Computed values

CrTi2 (Cmcm, No. 63) by PET-MAD-S 1.6 (machine-learned potential) -> unit cell volume (Z = 4) 180.8 Å³
Ru2MnV (P4/mmm, No. 123) by DFT-r2SCAN -> conventional cell volume (4 atoms) 54.24 Å³